Simulation summary

According to r2SCAN+U, Ba2MnGe2O7 (P-421m) has a modulus of rigidity of 31.6 GPa, an E-modulus of 83.6 GPa, a transverse contraction ratio of 0.32, a density of 4.85 g/cm3, a bulk modulus of elasticity of 78.1 GPa and a universal anisotropy index A^U of 0.05. According to r2SCAN+rVV10, Bi2SnS4 (R-3m) has a modulus of rigidity of 23.1 GPa, an E-modulus of 57.9 GPa, a transverse contraction ratio of 0.25, a density of 6.16 g/cm3, a bulk modulus of elasticity of 35.6 GPa and a universal anisotropy index A^U of 1.5. According to r2SCAN+rVV10, Sc5GeS4 (I4/m) has a modulus of rigidity of 65 GPa and an E-modulus of 161 GPa. At the r2SCAN meta-GGA level, NiRhPtAl (I-4m2) shows a modulus of rigidity of 87.1 GPa, an E-modulus of 230 GPa, a transverse contraction ratio of 0.32, a density of 12 g/cm3, a bulk modulus of elasticity of 217 GPa and a universal anisotropy index A^U of 1.4.